PET-OMAD-S (machine-learned potential) predicts that Ca3CdO4 (space group Pm-3m) has a mean atomic volume of 13.4 Å^3/atom.
DFT (r2SCAN) predicts that Ta2MoCN2 (space group Amm2) (remark: without LO-TO splitting) has a highest Γ-point phonon frequency of 763 cm-1.
DFT-PBE predicts that SrPt (space group Cmcm) has a mean atomic volume of 27.0 Å^3/atom.
hybrid DFT (HSE06) predicts that alpha-Bi2Ti4O11 has a magnetic moment of 0.00 μB per atom.
DFT (r2SCAN) predicts that CeFeGe3 (space group I4mm) has a mean atomic volume of 18.6 Å^3/atom.
DFT (r2SCAN) predicts that NaCu4Sb2 (space group R-3m) has a magnetic moment of 0.00 μB per atom.
DFT (r2SCAN) predicts that YPaC2 (space group R-3m) has an E_form of -0.58 eV/atom.
DFT (r2SCAN) predicts that ZrPS (space group P4/nmm) has a mean atomic volume of 17.0 Å^3/atom.